crystal	symmetry	functional	cell volume V (22 atoms) [Å³]
Ba3Ag4Al4	I-43m	r2SCAN meta-GGA	575.5